Calculated properties

[DFT-r2SCAN] GaP3O9 in P21/c: r.m.s. amplitude of vibration of oxygen parallel to the a axis at 298 K = 0.109 Å, √⟨u_b²⟩ of O at 298 K = 0.107 Å, 298 K rms displacement ⟨u_c²⟩^(1/2) of oxygen atoms = 0.106 Å
[DFT-r2SCAN] Ca2AlTiSi2O9F in P1: r.m.s. amplitude of vibration of calcium parallel to the a axis at 298 K = 0.083 Å, √⟨u_b²⟩ of Ca at 298 K = 0.077 Å, 298 K rms displacement ⟨u_c²⟩^(1/2) of calcium atoms = 0.146 Å, r.m.s. amplitude of vibration of aluminum parallel to the a axis at 298 K = 0.064 Å, √⟨u_b²⟩ of Al at 298 K = 0.062 Å, 298 K rms displacement ⟨u_c²⟩^(1/2) of aluminum atoms = 0.060 Å
[DFT-r2SCAN] BeAlSiO4(OH) in P21/c: r.m.s. amplitude of vibration of beryllium parallel to the a axis at 298 K = 0.073 Å, √⟨u_b²⟩ of Be at 298 K = 0.068 Å, 298 K rms displacement ⟨u_c²⟩^(1/2) of beryllium atoms = 0.067 Å, r.m.s. amplitude of vibration of aluminum parallel to the a axis at 298 K = 0.059 Å, √⟨u_b²⟩ of Al at 298 K = 0.062 Å, 298 K rms displacement ⟨u_c²⟩^(1/2) of aluminum atoms = 0.055 Å